Computed values

- MgNiAs (No. 166): r²SCAN imaginary part of the interband dielectric function at 3 eV 10, imaginary part of the interband dielectric function at 5 eV 8.8
- PtIn5 (No. 140): r²SCAN imaginary part of the interband dielectric function at 0.5 eV 47, imaginary part of the interband dielectric function at 0.75 eV 66, imaginary part of the interband dielectric function at 1 eV 65, imaginary part of the interband dielectric function at 1.25 eV 59, imaginary part of the interband dielectric function at 1.5 eV 57, imaginary part of the interband dielectric function at 2 eV 38